{"formula": "NdNiO2", "sg": "P4/mmm", "xc": "r²SCAN+U", "plasma energy [eV]": 1.95, "root-mean-square Fermi velocity [×10⁵ m/s]": 3.86, "product of electrical resistivity ρ and carrier mean free path λ [×10⁻¹⁶ Ω m²]": 51.9, "minimum plasma energy ħω_p [eV]": 1.24, "maximum plasma frequency [eV]": 2.88, "resistivity–mean free path product along the best axis [×10⁻¹⁶ Ω m²]": 24.1}
{"formula": "LiNbO3-type magnesium titanium trioxide", "case": "As_{Ti}, 1 in 8", "xc": "PET-OMat-S+D3(BJ) (machine-learned potential)", "substitution energy E_sub [eV]": 5.99}
{"formula": "YMn6Sn6", "sg": "P6/mmm", "xc": "r2SCAN", "Y-4d N(E_F) per eV per Y atom": 0.62, "Mn-3d N(E_F) per eV per Mn atom": 0.81, "Sn-5s N(E_F) per eV per Sn atom": 0.058, "Sn-5p N(E_F) per eV per Sn atom": 0.28}
{"formula": "SnInF3", "sg": "Cmcm", "xc": "r²SCAN+rVV10", "average Bader volume per In atom [Å³]": 26.3, "average Bader volume per Sn atom [Å³]": 23.6, "average Bader volume per F atom [Å³]": 14.2}
{"formula": "Ga7BN8", "sg": "Cm", "case": "Ga_{N}, site 4b at 0.08 0.28 0.53", "xc": "r²SCAN with HSE06 band edges", "remark": "further charges may be stable", "trap level E_t − E_v (+1/0) [eV]": 2.26, "trap depth E_c − E_t (+1/0) [eV]": 1.13, "trap level E_t − E_v (0/-1) [eV]": 2.85, "trap depth E_c − E_t (0/-1) [eV]": 0.54}
{"formula": "RuSrO4", "sg": "I4_1/a", "xc": "r2SCAN", "magnetization M [μB per atom]": 0.00}
{"formula": "Na2CeUCl8", "sg": "P2/m", "xc": "HSE06", "theoretical smallest direct band-gap energy E_g,dir [eV]": 2.52}
{"formula": "V2TaC2", "sg": "R-3m", "xc": "r2SCAN", "bare Drude plasma energy [eV]": 4.81, "lowest of the three principal unscreened plasma energies [eV]": 4.74, "lowest bulk plasmon energy [eV]": 10.38, "solar absorptance of an opaque sample [%]": 42, "visible light transmittance of a 10 nm film [%]": 21, "energy width ΔE of the hyperbolic window [eV]": 0.00}
{"formula": "TmTl (111) (Pm-3m) on a MoP2 (010) (Cmc2_1) substrate", "xc": "r²SCAN+rVV10", "work of separation W_sep [J m⁻²]": 2.72, "minimum interfacial distance [Å]": 2.54, "CPD [eV]": -1.95}
{"formula": "PuCm2O6", "sg": "P-3m1", "xc": "r²SCAN+U", "volume-normalized absorption cross section of a small nanosphere in water (400–700 nm) [μm²/μm³]": 12, "volume-normalized absorption cross section of a small nanosphere in water (700–1350 nm) [μm²/μm³]": 4.1}
{"formula": "GaZn3B6PO12", "sg": "R3m", "case": "positive charge carriers (holes)", "xc": "HSE06 + SOC", "thermoelectric power (TEP) at 900 K with doping of 1e+18 per cubic centimetre [μV/K]": 827, "thermoelectric power (TEP) at 900 K with doping of 1e+19 per cubic centimetre [μV/K]": 629, "thermoelectric power (TEP) at 900 K with doping of 1e+20 per cubic centimetre [μV/K]": 430, "thermoelectric power (TEP) at 900 K with doping of 1e+21 per cubic centimetre [μV/K]": 228}
{"formula": "SnAg2Te2Se", "sg": "Cmc2_1", "case": "CB electrons", "xc": "HSE06 + SOC", "peak τ-scaled power factor σS²/τ at room temperature under the constraint abs(S) ≥ 100 μV K⁻¹ [×10¹⁰ W/(m K² s)]": 1.0, "peak τ-scaled power factor σS²/τ at 600 K under the constraint abs(S) ≥ 100 μV K⁻¹ [×10¹⁰ W/(m K² s)]": 2.9, "peak τ-scaled power factor σS²/τ at 900 K under the constraint abs(S) ≥ 100 μV K⁻¹ [×10¹⁰ W/(m K² s)]": 12}
{"formula": "C12H9ClN2O4", "sg": "P-1", "xc": "r²SCAN+rVV10", "electron effective mass [m₀]": 4.70}
{"formula": "C4H6N4O3S2", "sg": "P-1", "case": "at 6 GPa", "xc": "r²SCAN+D3(BJ)", "longest O bond length in the first coordination shell [Å]": 1.433, "relative change in volume ΔV/V_0 [%]": -17.79}
{"formula": "La2PdS3", "sg": "C2/c", "xc": "r²SCAN + SOC", "valence-band spin-splitting energy [meV]": 0.00, "linear spin-splitting coefficient for holes [eV Å]": 0.00, "spin splitting of the conduction band [meV]": 0.00, "coefficient α of the linear-in-k spin splitting in the conduction band [eV Å]": 0.00}
{"formula": "MnZn2CuSe4", "sg": "I-42m", "xc": "r2SCAN", "remark": "metallic, and in good metals electrons carry most of the heat", "K/G": 3.33, "P-wave velocity V_P [km/s]": 4.11, "transverse sound velocity [km/s]": 1.90, "average acoustic velocity [km/s]": 2.14, "T_D [K]": 226, "lower limit of lattice thermal conductivity [W/m·K]": 0.55}